{"formula": "ordered Ta0.5Nb0.5P", "sg": "Pc, #7", "xc": "DFT-PBEsol", "calculated band gap [eV]": 0.00}
{"formula": "ordered In0.4Al0.6P", "sg": "I-4m2, #119", "xc": "hybrid DFT (HSE06)", "calculated band gap [eV]": 2.06}
{"formula": "ordered Sr0.5Ca0.5SnO3", "sg": "Pmc2_1, #26", "case": "in the SrCaPb2O6 lattice", "xc": "hybrid DFT (HSE06)", "calculated band gap [eV]": 2.76}
{"formula": "WO2", "sg": "I4/mmm, #139", "xc": "r²SCAN+rVV10", "calculated band gap [eV]": 0.00}